Q: What does r2SCAN+rVV10 give for a self-trapped electron in Ag2CdSiSe4 [I-42m] (remark: no self-trapped carrier was found)?
A: The polaron binding energy is 0.00 eV.

Q: What does DFT-r2SCAN give for a small electron polaron in Ta2FePtSn2 [I-42d] (remark: no self-trapped carrier was found)?
A: The polaron binding energy is 0.00 eV.

Q: What does DFT-r2SCAN give for hole self-trapping in YZnAsO [P4/nmm] (remark: no self-trapped carrier was found)?
A: The polaron binding energy is 0.00 eV.

Task: estimate the DFT-r2SCAN result for hole self-trapping in LuBi3O6 [R-3].
Answer: polaron binding energy 0.44 eV, level energy relative to the VBM (E − E_VBM) 1.21 eV and lattice deformation energy 0.77 eV

Q: What does r2SCAN+rVV10 give for a small electron polaron in ordered Mg0.5Zn0.5Se [Pna2_1] (remark: no self-trapped carrier was found)?
A: The polaron binding energy is 0.00 eV.

Q: What does DFT-r2SCAN give for a self-trapped hole in BiCuW2O8 [P-1] (remark: no self-trapped carrier was found)?
A: The polaron binding energy is 0.00 eV.

Q: What does r2SCAN+rVV10 give for a self-trapped hole in Cd4ZnSe5 [R3m] (remark: no self-trapped carrier was found)?
A: The polaron binding energy is 0.00 eV.